DFT results

Compound & Symmetry & Case & Method & Remark & Result \\
\hline
C₂₈H₁₆Cd₂N₄O₈ & P1̄ & - & r²SCAN+rVV10 & - & electron effective mass at 10° from the b axis 2.1 m₀; electron effective mass along a direction 13° from [100] 4.6 m₀ \\
ErOBr & P4/nmm & - & r²SCAN+rVV10 & 4f levels left out & E_above_hull 0.0 meV per atom; ρ_calc 7.43 g/cc \\
Cu₂ZnSiSe₂S₂(111) slab & Fmm2 & half a plane of Zn termination above Se, from the bulk band edges & r2SCAN & - & surface ionization potential 4.72 eV \\
RhIr₃Ge₄ & Pm & - & r2SCAN & metallic, and in good metals electrons carry most of the heat & Pugh's ratio B/G 2.68; longitudinal wave velocity 4.55 km s⁻¹; v_t 2.27 km s⁻¹; average sound velocity 2.55 km s⁻¹; Debye temperature T_D 304 K; amorphous limit of the lattice thermal conductivity 0.81 W/mK \\